First-principles data

| Crystal | Symmetry | System | Functional | Density of states within about 0.4 eV of the Fermi level [states/eV per atom] |
|---|---|---|---|---|
| ordered PdSe0.5S0.5 | P4_2 | - | vdW-DF-cx | 0.440 |
| BaCu4As2 | R-3m | tin-on-arsenic substitution (SnAs), 1-in-8 replacement | rev-vdW-DF2 | 0.309 |